Simulation summary

compound, symmetry, case, theory, result
CuGaNb, I4/mmm, -, DFT (r2SCAN), interband contribution to ε2 at 0.5 eV 47; interband contribution to ε2 at 0.75 eV 30; interband contribution to ε2 at 1 eV 22; interband contribution to ε2 at 1.25 eV 21; interband contribution to ε2 at 1.5 eV 23; interband contribution to ε2 at 2 eV 21
nickel tungstate, P2/c, collinear uudd ordering, DFT (PBEsol), magnetization M 0.0 μB/atom
MgNaP, P6₃mc, -, "at 0 K, r²SCAN", largest linear electro-optic coefficient at constant strain 4.73 pm/V; clamped Pockels figure of merit n³r maximised over direction 89.8 pm/V; largest clamped electro-optic figure of merit n³r/ε with ε along the field 4.80 pm/V
AsMgPSn, Cc, conduction electrons, HSE06 + spin-orbit coupling, Seebeck coefficient at 300 K and a carrier concentration of 1e+18 cm⁻³ -239 μV K⁻¹; Seebeck coefficient at 300 K and a carrier concentration of 1e+19 cm⁻³ -85 μV K⁻¹; Seebeck coefficient at 300 K and a carrier concentration of 1e+20 cm⁻³ -55 μV K⁻¹